DFT results

compound, space group, theory, remark, result
CuLaOS, P4/nmm, PET-OMAD-S+D3(BJ) (machine-learned potential), doubtful: it relaxed to a cell whose proportions differ from the given one's by over 8%, volume of the unit cell (Z = 2) 124.6 Å³
Bi8Eu3Mg4Sr, Amm2, DFT-PBEsol, -, volume of the unit cell (32 atoms) 935.9 Å³